- Cs3Sc2CrTe6 (cesium scandium chromium telluride) (#12): r2SCAN+rVV10 absolute value of the nuclear quadrupole coupling constant of chromium 1.09 MHz, highest zero-field quadrupole resonance frequency of the Cr nuclei 0.599 MHz
- C8H14N4O4S2Zn (#15): r2SCAN+rVV10 absolute value of the nuclear quadrupole coupling constant of sulfur 35.9 MHz, highest zero-field quadrupole resonance frequency of the S nuclei 18.5 MHz